First-principles data

According to r2SCAN, MnPd2Cu (P4/mmm, No. 123) has an interband part of Im ε(ω) at a photon energy of 0.5 eV of 5.6, an interband part of Im ε(ω) at a photon energy of 0.75 eV of 6.0, an interband part of Im ε(ω) at a photon energy of 1 eV of 10, an interband part of Im ε(ω) at a photon energy of 1.25 eV of 16, an interband part of Im ε(ω) at a photon energy of 1.5 eV of 24 and an interband part of Im ε(ω) at a photon energy of 2 eV of 29.
According to r2SCAN, Ba3AgTe2O9 (P-3m1, No. 164) has an interband part of Im ε(ω) at a photon energy of 0.5 eV of 0.00, an interband part of Im ε(ω) at a photon energy of 0.75 eV of 0.00, an interband part of Im ε(ω) at a photon energy of 1 eV of 0.08, an interband part of Im ε(ω) at a photon energy of 1.25 eV of 0.49, an interband part of Im ε(ω) at a photon energy of 1.5 eV of 0.45 and an interband part of Im ε(ω) at a photon energy of 2 eV of 2.4.
According to r2SCAN, CaLa5Pt6 (Immm, No. 71) has an interband part of Im ε(ω) at a photon energy of 0.5 eV of 62, an interband part of Im ε(ω) at a photon energy of 0.75 eV of 19, an interband part of Im ε(ω) at a photon energy of 1 eV of 8.6, an interband part of Im ε(ω) at a photon energy of 1.25 eV of 5.2, an interband part of Im ε(ω) at a photon energy of 1.5 eV of 6.8 and an interband part of Im ε(ω) at a photon energy of 2 eV of 18.
At the r2SCAN level, Sc8P3OS3 (R-3m, No. 166) shows an interband part of Im ε(ω) at a photon energy of 3 eV of 6.1 and an interband part of Im ε(ω) at a photon energy of 5 eV of 6.7.
According to r2SCAN, LaNiRuAs2 (P4/nmm, No. 129) has an interband part of Im ε(ω) at a photon energy of 0.5 eV of 30, an interband part of Im ε(ω) at a photon energy of 0.75 eV of 31, an interband part of Im ε(ω) at a photon energy of 1 eV of 24, an interband part of Im ε(ω) at a photon energy of 1.25 eV of 21, an interband part of Im ε(ω) at a photon energy of 1.5 eV of 20 and an interband part of Im ε(ω) at a photon energy of 2 eV of 16.
At the r2SCAN level, ErNiIn (P-62m, No. 189) shows an interband part of Im ε(ω) at a photon energy of 3 eV of 15 and an interband part of Im ε(ω) at a photon energy of 5 eV of 6.2.
According to r2SCAN, TaV2Fe3 (P4/mmm, No. 123) has an interband part of Im ε(ω) at a photon energy of 0.5 eV of 131, an interband part of Im ε(ω) at a photon energy of 0.75 eV of 64, an interband part of Im ε(ω) at a photon energy of 1 eV of 38, an interband part of Im ε(ω) at a photon energy of 1.25 eV of 29, an interband part of Im ε(ω) at a photon energy of 1.5 eV of 26 and an interband part of Im ε(ω) at a photon energy of 2 eV of 19.
At the r2SCAN level, Ac2AgIn3 (Cm) shows an interband part of Im ε(ω) at a photon energy of 0.5 eV of 45, an interband part of Im ε(ω) at a photon energy of 0.75 eV of 48, an interband part of Im ε(ω) at a photon energy of 1 eV of 38, an interband part of Im ε(ω) at a photon energy of 1.25 eV of 31, an interband part of Im ε(ω) at a photon energy of 1.5 eV of 27 and an interband part of Im ε(ω) at a photon energy of 2 eV of 21.
According to r2SCAN, Mg3Bi (I4/mmm, No. 139) has an interband part of Im ε(ω) at a photon energy of 3 eV of 15 and an interband part of Im ε(ω) at a photon energy of 5 eV of 2.6.
According to r2SCAN, La12Ni6Ag (Im-3, No. 204) has an interband part of Im ε(ω) at a photon energy of 0.5 eV of 99, an interband part of Im ε(ω) at a photon energy of 0.75 eV of 63, an interband part of Im ε(ω) at a photon energy of 1 eV of 51, an interband part of Im ε(ω) at a photon energy of 1.25 eV of 35, an interband part of Im ε(ω) at a photon energy of 1.5 eV of 29 and an interband part of Im ε(ω) at a photon energy of 2 eV of 16.
At the r2SCAN level, Hf3Cu6Ga5 (Immm, No. 71) shows an interband part of Im ε(ω) at a photon energy of 0.5 eV of 68, an interband part of Im ε(ω) at a photon energy of 0.75 eV of 48, an interband part of Im ε(ω) at a photon energy of 1 eV of 35, an interband part of Im ε(ω) at a photon energy of 1.25 eV of 29, an interband part of Im ε(ω) at a photon energy of 1.5 eV of 25 and an interband part of Im ε(ω) at a photon energy of 2 eV of 17.
According to r2SCAN, Mg4NbPt5 (P4/mmm) has an interband part of Im ε(ω) at a photon energy of 0.5 eV of 66, an interband part of Im ε(ω) at a photon energy of 0.75 eV of 50, an interband part of Im ε(ω) at a photon energy of 1 eV of 45, an interband part of Im ε(ω) at a photon energy of 1.25 eV of 35, an interband part of Im ε(ω) at a photon energy of 1.5 eV of 26 and an interband part of Im ε(ω) at a photon energy of 2 eV of 18.
According to r2SCAN, Y2Pd (Pnma) has an interband part of Im ε(ω) at a photon energy of 0.5 eV of 63, an interband part of Im ε(ω) at a photon energy of 0.75 eV of 34, an interband part of Im ε(ω) at a photon energy of 1 eV of 19, an interband part of Im ε(ω) at a photon energy of 1.25 eV of 18, an interband part of Im ε(ω) at a photon energy of 1.5 eV of 20 and an interband part of Im ε(ω) at a photon energy of 2 eV of 16.
At the r2SCAN level, Y3Pd8Cu (R3m) shows an interband part of Im ε(ω) at a photon energy of 3 eV of 12 and an interband part of Im ε(ω) at a photon energy of 5 eV of 7.1.
At the r2SCAN level, YRh8P2 (C2/m) shows an interband part of Im ε(ω) at a photon energy of 3 eV of 14 and an interband part of Im ε(ω) at a photon energy of 5 eV of 6.3.
At the r2SCAN level, Ir3ZnGa2 (P4/mmm, No. 123) shows an interband part of Im ε(ω) at a photon energy of 0.5 eV of 23, an interband part of Im ε(ω) at a photon energy of 0.75 eV of 15, an interband part of Im ε(ω) at a photon energy of 1 eV of 13, an interband part of Im ε(ω) at a photon energy of 1.25 eV of 13, an interband part of Im ε(ω) at a photon energy of 1.5 eV of 15 and an interband part of Im ε(ω) at a photon energy of 2 eV of 15.